Computed values

When Ta5V (P4/mmm) is calculated with r²SCAN+D3(BJ)-ATM, the unit cell volume (6 atoms) is 102.9 Å³.
When C15 NaPt2 is calculated with DFT (r2SCAN), the cell volume is 422.9 Å³ and the number of formula units Z is 8.
We ran DFT (r2SCAN) on Ti2NbVO8 (Imm2) and found that its volume of the unit cell (Z = 2) is 257.9 Å³ and its volume per atom is 10.75 Å³.
We ran r²SCAN+D3(BJ) on Sn3S2Se2Te2 (P3m1) and found that its unit cell volume is 244.3 Å³ and its number of atoms in the cell is 9.
We ran AM05 on Ca2ZnGe (Fm-3m) and found that its unit cell volume is 371.2 Å³ and its number of formula units Z is 4.
We ran DFT (r2SCAN) on CsLa6Ta11WO40 (P-1) and found that its volume of the conventional unit cell (59 atoms) is 1005 Å³.
When Cs3FeO4 (Pnma) is calculated with r²SCAN+U, the volume of the unit cell is 713.0 Å³ and the number of atoms in the cell is 32.
We ran hybrid DFT (HSE06) on Tl2CdGeTe4 (I-42m) and found that its volume of the unit cell is 526.7 Å³ and its number of atoms in the cell is 16.